MACE-MPA-0 (machine-learned potential) predicts that Fe4ZrSi2 in P4_2/mnm, #136 has a formation energy of -0.50 eV per atom.